DFT results

In2S5Zn2 (No. 160); r2SCAN+D3(BJ); unit cell volume (hexagonal axes, 27 atoms): 587.0 Å³; volume per atom: 21.74 Å³